Computed values

At the DFT-r2SCAN level, TiTa3Cr8 [R3m] shows a resistivity times mean free path along worst axis of 13.1 ×10⁻¹⁶ Ω m². At the DFT-r2SCAN level, manganese iron copper nitride (MnFe2CuN) [P4/mmm] shows a resistivity times mean free path along worst axis of 22.0 ×10⁻¹⁶ Ω m² and a spin polarisation of current of 43 %.